First-principles data

With r2SCAN+rVV10, we obtain for Mg4MnTe5 [I-4] an average on-site IFC (Mg) of 80 N/m, an average on-site IFC (Mn) of 89 N/m and an average on-site IFC (Te) of 95 N/m. Calculations on C6H16Cl2N2 [No. 14] with r2SCAN+rVV10 yield an average on-site IFC (C) of 811 N/m, an average on-site IFC (H) of 230 N/m, an average on-site IFC (N) of 924 N/m and an average on-site IFC (Cl) of 38 N/m. With r2SCAN, we obtain for distorted-rutile niobium(IV) oxide [No. 88] an average on-site IFC (Nb) of 395 N/m and an average on-site IFC (O) of 200 N/m. With r2SCAN, we obtain for SrHfWO6 [No. 163] an average on-site IFC (Sr) of 90 N/m, an average on-site IFC (Hf) of 386 N/m, an average on-site IFC (W) of 624 N/m and an average on-site IFC (O) of 230 N/m. Calculations on LaAu [No. 63] with r2SCAN yield an average on-site IFC (La) of 72 N/m and an average on-site IFC (Au) of 56 N/m. With r2SCAN, we obtain for Na2SrV4O12 [No. 125] an average on-site IFC (Na) of 39 N/m, an average on-site IFC (Sr) of 118 N/m, an average on-site IFC (V) of 783 N/m and an average on-site IFC (O) of 257 N/m. With r2SCAN, we obtain for InSbO4 [Cmmm] an average on-site IFC (In) of 293 N/m, an average on-site IFC (Sb) of 538 N/m and an average on-site IFC (O) of 235 N/m. Calculations on Sr2SmSbO6 [No. 14] with r2SCAN yield an average on-site IFC (Sr) of 105 N/m, an average on-site IFC (Sm) of 260 N/m, an average on-site IFC (Sb) of 577 N/m and an average on-site IFC (O) of 178 N/m. Calculations on SrScIrO6 [P312] with r2SCAN yield an average on-site IFC (Sr) of 86 N/m, an average on-site IFC (Sc) of 191 N/m, an average on-site IFC (Ir) of 769 N/m and an average on-site IFC (O) of 193 N/m. With r2SCAN+U, we obtain for Ca2NiWO6 [P21/c] an average on-site IFC (Ca) of 124 N/m, an average on-site IFC (Ni) of 185 N/m, an average on-site IFC (W) of 641 N/m and an average on-site IFC (O) of 215 N/m. With r2SCAN, we obtain for Ho3Ga5O12 [Ia-3d] an average on-site IFC (Ho) of 220 N/m, an average on-site IFC (Ga) of 339 N/m and an average on-site IFC (O) of 228 N/m. Calculations on YIrGe2 [No. 71] with r2SCAN yield an average on-site IFC (Y) of 104 N/m, an average on-site IFC (Ir) of 216 N/m and an average on-site IFC (Ge) of 157 N/m. With r2SCAN, we obtain for BaCu2CoSe4 [No. 40] an average on-site IFC (Ba) of 55 N/m, an average on-site IFC (Cu) of 83 N/m, an average on-site IFC (Co) of 153 N/m and an average on-site IFC (Se) of 106 N/m. With r2SCAN+rVV10, we obtain for silicon(IV) sulfide (SiS2) [No. 14] an average on-site IFC (Si) of 316 N/m and an average on-site IFC (S) of 184 N/m. With r2SCAN+rVV10, we obtain for SrInAlTe4 [No. 125] an average on-site IFC (Sr) of 46 N/m, an average on-site IFC (In) of 117 N/m, an average on-site IFC (Al) of 130 N/m and an average on-site IFC (Te) of 92 N/m. Calculations on Nd4Cu2O7 [No. 12] with r2SCAN yield an average on-site IFC (Nd) of 214 N/m, an average on-site IFC (Cu) of 167 N/m and an average on-site IFC (O) of 157 N/m.